Simulation summary

Crystal; Space group; Method; Result
In2GaAlSe6; No. 146; GGA-PBEsol; "unit cell volume (hexagonal axes, 30 atoms) 692.3 Å³; volume per atom 23.08 Å³"
KAlSTe; Pmm2; MACE-MPA-0 (machine-learned potential); "cell volume V 130.4 Å³; number of formula units Z 1"
C2H2N2S2; Pbca; HSE06+D3(BJ); "volume of the conventional unit cell (64 atoms) 898.7 Å³; volume per atom 14.04 Å³"
BaPtPb; No. 187; GGA-PBEsol; "cell volume 88.43 Å³; number of formula units Z 1"
scheelite-type lutetium vanadate; No. 88; HSE06; "volume of the unit cell 273.0 Å³; number of atoms in the cell 24"
Sr3S2Te; No. 164; r²SCAN; "cell volume 184.1 Å³; number of formula units Z 1; volume per atom 30.69 Å³"
Pb2Hg4SSe5; No. 156; WC; "cell volume 372.3 Å³; number of formula units Z 1"
YRh; No. 194; GGA-PBEsol; "unit cell volume (Z = 2) 85.90 Å³; volume per atom 21.48 Å³"
Rb2CeAcTe4; No. 10; r2SCAN+rVV10; "volume of the unit cell 331.0 Å³; number of formula units Z 1; volume per atom 41.37 Å³"
TaAlB; Cmcm; r²SCAN; "unit cell volume (12 atoms) 149.3 Å³; volume per atom 12.44 Å³"
copper zinc tin sulphide; No. 82; GGA-PBE; "conventional cell volume 330.7 Å³; number of formula units Z 2"
Cs2AuF5; P4/mmm; r2SCAN+rVV10; "unit cell volume 175.4 Å³; number of atoms in the cell 8"
PbB2GeO6; No. 148; HSE06; unit cell volume (hexagonal axes, 30 atoms) 332.1 Å³
TiWN2; No. 187; PET-OMat-S (machine-learned potential); unit cell volume (Z = 1) 40.23 Å³
CdZnO2; Pmc21; PET-OMat-S (machine-learned potential); cell volume (8 atoms) 116.4 Å³
Al2CS; P-4m2; r²SCAN; "unit cell volume 60.65 Å³; number of atoms in the cell 4; volume per atom 15.16 Å³"
Ba2CaAl2As4; No. 12; PET-OMAD-S (machine-learned potential); "volume of the conventional unit cell 471.2 Å³; number of atoms in the cell 18"
cobalt metal; No. 225; r²SCAN; "unit-cell volume 43.39 Å³; number of atoms in the cell 4"
Fe10GaAl5; I422; r²SCAN; "unit cell volume 404.2 Å³; number of atoms in the cell 32"
CoPt2Ni3Si6; No. 99; GGA-PBEsol; "unit cell volume 148.8 Å³; number of formula units Z 1; volume per atom 12.40 Å³"
Zr3Ru; No. 223; MS2; "unit-cell volume 156.2 Å³; number of formula units Z 2"
tantalum heminitride; No. 141; GGA-PBEsol; unit cell volume (12 atoms) 155.5 Å³
titanium(II) hydride; No. 136; GGA-PBEsol; "volume of the conventional unit cell (6 atoms) 46.50 Å³; volume per atom 7.751 Å³"
ordered AlAs0.75Sb0.25; No. 38; PET-MAD-S 1.6+D3(BJ) (machine-learned potential); conventional cell volume (16 atoms) 386.3 Å³